Computed values

According to DFT-r2SCAN, Sr2Mg2Zn in C2/c has a real relative permittivity (n² − k²) at 633 nm of -10 and an imaginary permittivity ε″ at 633 nm of 11. According to DFT-r2SCAN, AgPdTe2 in Pmma has a real relative permittivity (n² − k²) at 633 nm of -10 and an imaginary permittivity ε″ at 633 nm of 12. According to r2SCAN+rVV10, cadmium polonide in F-43m has a real relative permittivity (n² − k²) at 633 nm of 13 and an imaginary permittivity ε″ at 633 nm of 4.9. According to DFT-r2SCAN, Sc3IrPd2 in Cmmm has a real relative permittivity (n² − k²) at 633 nm of -4.4 and an imaginary permittivity ε″ at 633 nm of 8.8. According to DFT-r2SCAN, Cu6Au5Sb in Immm has a real relative permittivity (n² − k²) at 633 nm of -13 and an imaginary permittivity ε″ at 633 nm of 11. According to DFT-r2SCAN, BaY2Ni4Ga2 in C2/m has a real relative permittivity (n² − k²) at 633 nm of -2.1 and an imaginary permittivity ε″ at 633 nm of 17. At the DFT-r2SCAN level, Pd2HfGa in P63/mmc shows a real relative permittivity (n² − k²) at 633 nm of 3.3 and an imaginary permittivity ε″ at 633 nm of 6.2. At the DFT-r2SCAN level, YbNiGa in Pnma shows a real relative permittivity (n² − k²) at 633 nm of -4.1 and an imaginary permittivity ε″ at 633 nm of 17. At the DFT-r2SCAN level, Co3GaGe2 in P6/mmm shows a real relative permittivity (n² − k²) at 633 nm of 0.35 and an imaginary permittivity ε″ at 633 nm of 15. According to r2SCAN+rVV10, Sr3Pt2Sb3 in Cmcm has a real relative permittivity (n² − k²) at 633 nm of 5.6 and an imaginary permittivity ε″ at 633 nm of 14. At the DFT-r2SCAN level, BaNi4P2 in R-3m shows a real relative permittivity (n² − k²) at 633 nm of -3.1 and an imaginary permittivity ε″ at 633 nm of 12. According to r2SCAN+rVV10, Sr3Rh2Sb3 in Cmcm has a real relative permittivity (n² − k²) at 633 nm of 0.13 and an imaginary permittivity ε″ at 633 nm of 9.0.